Simulation summary

Ca3Al2Ge2 (Immm); r2SCAN; volume of the unit cell: 347.3 Å³; number of atoms in the cell: 14
trigonal Au3Mg2Zn (P-3m1, No. 164); SevenNet-l3i5 (machine-learned potential); cell volume: 104.6 Å³; number of formula units Z: 1; volume per atom: 17.44 Å³
InMo3N5 (P-1); r2SCAN; cell volume V (36 atoms): 442.4 Å³
CdGeO3 ilmenite (R-3); r2SCAN+rVV10; cell volume V (hexagonal axes): 336.6 Å³; number of formula units Z: 6; volume per atom: 11.22 Å³